Computed values

| Crystal | Symmetry | Method | Remark | Result |
|---|---|---|---|---|
| monoclinic BiCuO2 | P2_1/m | HSE06 + spin-orbit coupling | - | undoped electrical conductivity over relaxation time at 900 K 0.00020 ×10¹⁸ per Ω m s |
| monoclinic BiGeTe3 | C2/m | r²SCAN + spin-orbit coupling | The undoped crystal's own electrons and holes change the coefficient by 10 μV/K or more up to 10²⁰ per cm³ at 300 K, up to 10²¹ at 600 K and up to 10²¹ at 900 K, and the second set's often at heavier doping and lower temperature too. Those values, of which some even have their sign reversed, hang on the overlap, and on giving electrons and holes the same relaxation time. r2SCAN can close a real gap. HSE06 gives these bands no gap | undoped electrical conductivity over relaxation time at 900 K 38 ×10¹⁸ per Ω m s |
| monoclinic Ga3AsS3 | Cm | r²SCAN + spin-orbit coupling | - | undoped electrical conductivity over relaxation time at 900 K 0.0041 ×10¹⁸ per Ω m s |
| monoclinic Bi5CuS8 | C2 | HSE06 + spin-orbit coupling | - | undoped electrical conductivity over relaxation time along the third principal axis at 300 K 0.00096 ×10¹⁸ per Ω m s; undoped electrical conductivity over relaxation time along the third principal axis at 600 K 0.045 ×10¹⁸ per Ω m s; undoped electrical conductivity over relaxation time along the third principal axis at 900 K 0.17 ×10¹⁸ per Ω m s |
| orthorhombic Bi2OSe2 | Cmc2_1 | r²SCAN + spin-orbit coupling | The undoped crystal's own electrons and holes change the coefficient by 10 μV/K or more up to 10¹⁸ per cm³ at 600 K and up to 10¹⁹ at 900 K, and the second set's often at heavier doping and lower temperature too. Those values, of which some even have their sign reversed, hang on the gap, and on giving electrons and holes the same relaxation time. r2SCAN usually makes a gap too narrow. HSE06 gives these bands a gap of 0.79 eV | c-axis electrical conductivity per relaxation time σ/τ of the undoped material at 300 K 9.3e-06 ×10¹⁸ per Ω m s; c-axis electrical conductivity per relaxation time σ/τ of the undoped material at 600 K 0.0088 ×10¹⁸ per Ω m s; c-axis electrical conductivity per relaxation time σ/τ of the undoped material at 900 K 0.11 ×10¹⁸ per Ω m s |
| La2Pd2O5 | P42/m | r²SCAN + spin-orbit coupling | The undoped crystal's own electrons and holes change the coefficient by 10 μV/K or more up to 10¹⁸ per cm³ at 900 K, and the second set's often at heavier doping and lower temperature too. Those values hang on the gap, and on giving electrons and holes the same relaxation time. r2SCAN usually makes a gap too narrow. HSE06 gives these bands a gap of 2.84 eV; The holes are so heavy that they may hop rather than move in bands, which the calculation assumes | intrinsic electrical conductivity in the a direction divided by the relaxation time at 900 K 0.00080 ×10¹⁸ per Ω m s; c-axis electrical conductivity per relaxation time σ/τ of the undoped material at 900 K 0.0021 ×10¹⁸ per Ω m s |
| orthorhombic MoCoB | Pnma | HSE06 + spin-orbit coupling | - | undoped electrical conductivity over relaxation time at 300 K 100 ×10¹⁸ per Ω m s; undoped electrical conductivity over relaxation time at 600 K 110 ×10¹⁸ per Ω m s; undoped electrical conductivity over relaxation time at 900 K 120 ×10¹⁸ per Ω m s |
| monoclinic Cu2ZnSnTe3Se | Cm | r²SCAN + spin-orbit coupling | The undoped crystal's own electrons and holes change the coefficient by 10 μV/K or more up to 10²⁰ per cm³ at 300 K, up to 10²⁰ at 600 K and up to 10²⁰ at 900 K, and the second set's often at heavier doping and lower temperature too. Those values, of which some even have their sign reversed, hang on the overlap, and on giving electrons and holes the same relaxation time. r2SCAN can close a real gap. HSE06 gives these bands a gap of 0.27 eV | undoped electrical conductivity over relaxation time at 300 K 4.6 ×10¹⁸ per Ω m s; undoped electrical conductivity over relaxation time at 600 K 6.5 ×10¹⁸ per Ω m s; undoped electrical conductivity over relaxation time at 900 K 9.4 ×10¹⁸ per Ω m s |